Simulation summary

1. Ag5Al2 in R-3m: MACE-MPA-0 (machine-learned potential) unit cell volume (hexagonal axes, Z = 3) 363.3 Å³, volume per atom 17.30 Å³
2. ScAg3AsPO8 in Cm: SevenNet-l3i5 (machine-learned potential) unit cell volume 383.8 Å³, number of atoms in the cell 28, volume per atom 13.71 Å³
3. TaMn2Cr3 in Amm2: r2SCAN unit cell volume 146.2 Å³, number of formula units Z 2
4. In3As2Sb in P3m1: MACE-MPA-0 (machine-learned potential) unit cell volume (6 atoms) 191.3 Å³, volume per atom 31.88 Å³
5. Zr2Te3I4 in Cm: r2SCAN+D4 unit cell volume 682.9 Å³, number of atoms in the cell 18
6. Ga7P3As4 in R3m: PBEsol unit cell volume (hexagonal axes, Z = 3) 904.4 Å³, volume per atom 21.53 Å³
7. YScAlN3 in Imm2: PBE unit cell volume (Z = 2) 141.6 Å³
8. TlBr2I in P63/mmc: SevenNet-l3i5 (machine-learned potential) unit cell volume 402.6 Å³, number of formula units Z 2
9. Ag5BiS4 in Pmmn: r2SCAN unit cell volume 433.6 Å³, number of atoms in the cell 20, volume per atom 21.68 Å³
10. SrCu2O2 in I41/amd: r2SCAN unit cell volume 292.0 Å³, number of atoms in the cell 20
11. RhIn4 in P4/mmm: PBEsol unit cell volume 118.7 Å³, number of atoms in the cell 5
12. Sc2Se3 in Fddd: HSE06 unit cell volume 1938 Å³, number of formula units Z 16